{"compound": "CoY₂O₅", "space_group": "Pnma", "method": "r2SCAN+U", "total magnetic moment per atom [Bohr magnetons per atom]": 0.38}